DFT results

Task: estimate the DFT-HSE06 result for FeAu2In (Pmmm) (under uniaxial strain of +1.5% in the [100] direction).
Answer: atomic volume 18 Å^3/atom

Q: What does DFT-r2SCAN give for Li5HF4 (R-3m)?
A: The atomic volume is 8 Å^3/atom.

Q: What does r²SCAN+rVV10 give for PaVO5 (Pbcm)?
A: The atomic volume is 13 Å^3/atom.

Q: What does DFT-r2SCAN give for Sr3Ga2O6 (C2/m)?
A: The atomic volume is 14 Å^3/atom.